DFT results

[HSE06 + spin-orbit coupling] rhombohedral CuScTe₂ (space group #160), electrons: maximum power factor divided by relaxation time at room temperature = 17 ×10¹⁰ W/(m K² s), maximum power factor divided by relaxation time at 600 K = 45 ×10¹⁰ W/(m K² s), maximum power factor divided by relaxation time at 900 K = 76 ×10¹⁰ W/(m K² s)
[HSE06 + spin-orbit coupling] Ag3TaS4 (space group P-43m), electrons: maximum power factor divided by relaxation time at room temperature = 12 ×10¹⁰ W/(m K² s), maximum power factor divided by relaxation time at 600 K = 21 ×10¹⁰ W/(m K² s), maximum power factor divided by relaxation time at 900 K = 24 ×10¹⁰ W/(m K² s)
[HSE06 + spin-orbit coupling] rhombohedral RbYS₂ (space group #166), electrons: maximum power factor divided by relaxation time at room temperature = 12 ×10¹⁰ W/(m K² s), maximum power factor divided by relaxation time at 600 K = 33 ×10¹⁰ W/(m K² s), maximum power factor divided by relaxation time at 900 K = 59 ×10¹⁰ W/(m K² s)
[r2SCAN + spin-orbit coupling] orthorhombic PrAsS (space group #62), holes (remark: The undoped crystal's own electrons and holes change the coefficient by 10 μV/K or more up to 10¹⁸ per cm³ at 300 K, up to 10¹⁹ at 600 K and up to 10²⁰ at 900 K, and the second set's often at heavier doping and lower temperature too. Those values, of which some even have their sign reversed, hang on the gap, and on giving electrons and holes the same relaxation time. r2SCAN usually makes a gap too narrow. In the DFT code and without spin-orbit coupling, HSE06 gives these bands a gap of 0.05 eV): peak thermoelectric power factor per relaxation time at room temperature for a thermopower magnitude of 100 μV/K or more = 9.5 ×10¹⁰ W/(m K² s), peak thermoelectric power factor per relaxation time at 600 K for a thermopower magnitude of 100 μV/K or more = 11 ×10¹⁰ W/(m K² s)
[HSE06 + spin-orbit coupling] Na2MgPb (space group P63/mmc), electrons: maximum power factor divided by relaxation time at room temperature = 11 ×10¹⁰ W/(m K² s), maximum power factor divided by relaxation time at 600 K = 33 ×10¹⁰ W/(m K² s), maximum power factor divided by relaxation time at 900 K = 59 ×10¹⁰ W/(m K² s)
[r2SCAN + spin-orbit coupling] orthorhombic HgZnSe₂ (space group #31), electrons (remark: The undoped crystal's own electrons and holes change the coefficient by 10 μV/K or more up to 10¹⁸ per cm³ at 600 K and up to 10¹⁸ at 900 K, and the second set's often at heavier doping and lower temperature too. Those values hang on the gap, and on giving electrons and holes the same relaxation time. r2SCAN usually makes a gap too narrow. HSE06 gives these bands a gap of 0.81 eV): maximum power factor divided by relaxation time at room temperature = 0.87 ×10¹⁰ W/(m K² s), maximum power factor divided by relaxation time at 600 K = 2.5 ×10¹⁰ W/(m K² s), maximum power factor divided by relaxation time at 900 K = 4.6 ×10¹⁰ W/(m K² s)
[HSE06 + spin-orbit coupling] wurtzite AlP, electrons: maximum power factor divided by relaxation time at room temperature = 31 ×10¹⁰ W/(m K² s), maximum power factor divided by relaxation time at 600 K = 87 ×10¹⁰ W/(m K² s), maximum power factor divided by relaxation time at 900 K = 150 ×10¹⁰ W/(m K² s)
[r2SCAN + spin-orbit coupling] triclinic Cd(CH₄N₂S)₂(SCN)₂ (space group #2), holes (remark: The holes are so heavy that they may hop rather than move in bands, which the calculation assumes): maximum power factor divided by relaxation time at 600 K = 14 ×10¹⁰ W/(m K² s)
[r2SCAN + spin-orbit coupling] melilite-type Sr₂ZnGe₂O₇, holes (remark: The holes are so heavy that they may hop rather than move in bands, which the calculation assumes): maximum power factor divided by relaxation time at 600 K = 12 ×10¹⁰ W/(m K² s), maximum power factor divided by relaxation time at 900 K = 13 ×10¹⁰ W/(m K² s)
[r2SCAN + spin-orbit coupling] CuAu-ordered CuAlSe2 (space group P-4m2), holes: peak thermoelectric power factor per relaxation time at room temperature for a thermopower magnitude of 100 μV/K or more = 11 ×10¹⁰ W/(m K² s)
[r2SCAN + spin-orbit coupling] CoAsS (space group Pmn21), electrons (remark: The undoped crystal's own electrons and holes change the coefficient by 10 μV/K or more up to 10¹⁹ per cm³ at 300 K, up to 10²⁰ at 600 K and up to 10²⁰ at 900 K, and the second set's often at heavier doping and lower temperature too. Those values, of which some even have their sign reversed, hang on the gap, and on giving electrons and holes the same relaxation time. r2SCAN usually makes a gap too narrow. HSE06 gives these bands a gap of 0.78 eV): maximum power factor divided by relaxation time at room temperature = 8.4 ×10¹⁰ W/(m K² s), maximum power factor divided by relaxation time at 600 K = 31 ×10¹⁰ W/(m K² s), maximum power factor divided by relaxation time at 900 K = 61 ×10¹⁰ W/(m K² s)
[r2SCAN + spin-orbit coupling] irarsite (IrAsS) (space group #198), electrons: maximum power factor divided by relaxation time at room temperature = 6.5 ×10¹⁰ W/(m K² s), maximum power factor divided by relaxation time at 600 K = 29 ×10¹⁰ W/(m K² s), maximum power factor divided by relaxation time at 900 K = 53 ×10¹⁰ W/(m K² s)